First-principles data

Task: estimate the DFT (r2SCAN) result for YCuSi₃ (space group P2/m, monoclinic).
Answer: unscreened free-electron (Drude) plasma energy 3.21 eV, minimum unscreened ħω_p over polarizations 2.00 eV, lowest volume plasmon energy Ep 16.71 eV, solar absorptivity of the opaque material 43 %, luminous transmittance of a 10 nm thick film 19 % and width of the hyperbolic region 0.00 eV

Task: estimate the DFT (r2SCAN) result for Ca₃Zn₂In₃ (space group Cmcm, orthorhombic).
Answer: unscreened free-electron (Drude) plasma energy 3.69 eV, minimum unscreened ħω_p over polarizations 2.77 eV, lowest volume plasmon energy Ep 11.13 eV, Q_LSP (−ε′/ε″) at 633 nm 0.47, solar absorptivity of the opaque material 39 % and luminous transmittance of a 10 nm thick film 27 %

Task: estimate the DFT (r2SCAN) result for ZrCu₆Ga₆ (space group Immm, orthorhombic).
Answer: unscreened free-electron (Drude) plasma energy 5.14 eV, minimum unscreened ħω_p over polarizations 5.05 eV, lowest volume plasmon energy Ep 15.26 eV, Q_LSP (−ε′/ε″) at 633 nm 0.01, solar absorptivity of the opaque material 38 % and luminous transmittance of a 10 nm thick film 20 %

Q: What does DFT (r2SCAN) give for CaRh3SnGe (space group P-6m2)?
A: The unscreened free-electron (Drude) plasma energy is 4.91 eV, the minimum unscreened ħω_p over polarizations is 2.80 eV, the lowest volume plasmon energy Ep is 14.82 eV, the Q_LSP (−ε′/ε″) at 633 nm is 0.54, the solar absorptivity of the opaque material is 39 % and the luminous transmittance of a 10 nm thick film is 35 %.

Q: What does r2SCAN+rVV10 give for Y₆AsTe₃S₂ (space group C2/m, monoclinic)?
A: The unscreened free-electron (Drude) plasma energy is 3.01 eV, the minimum unscreened ħω_p over polarizations is 1.94 eV, the lowest volume plasmon energy Ep is 16.52 eV, the Q_LSP (−ε′/ε″) at 633 nm is 0.07, the solar absorptivity of the opaque material is 52 % and the luminous transmittance of a 10 nm thick film is 49 %.

Q: What does DFT (r2SCAN) give for MgGa6 (space group P4/nbm)?
A: The unscreened free-electron (Drude) plasma energy is 5.68 eV, the minimum unscreened ħω_p over polarizations is 4.74 eV, the lowest volume plasmon energy Ep is 13.65 eV, the Q_LSP (−ε′/ε″) at 633 nm is 0.56, the solar absorptivity of the opaque material is 24 % and the luminous transmittance of a 10 nm thick film is 7 %.

Task: estimate the DFT (r2SCAN) result for La2Au4Zn3In (space group P-4m2).
Answer: unscreened free-electron (Drude) plasma energy 4.35 eV, minimum unscreened ħω_p over polarizations 3.34 eV, lowest volume plasmon energy Ep 11.04 eV, Q_LSP (−ε′/ε″) at 633 nm 0.79, solar absorptivity of the opaque material 33 % and luminous transmittance of a 10 nm thick film 37 %

Q: What does DFT (r2SCAN) give for Ca₂YAgAu₂In₃ (space group Amm2, orthorhombic)?
A: The unscreened free-electron (Drude) plasma energy is 3.98 eV, the minimum unscreened ħω_p over polarizations is 3.15 eV, the lowest volume plasmon energy Ep is 11.52 eV, the Q_LSP (−ε′/ε″) at 633 nm is 0.52, the solar absorptivity of the opaque material is 37 % and the luminous transmittance of a 10 nm thick film is 29 %.